Computed values

Q: What does DFT (r2SCAN) give for F1 O3 Se1 Y1 in P-1?
A: The average volume per atom is 16.3 Å^3/atom.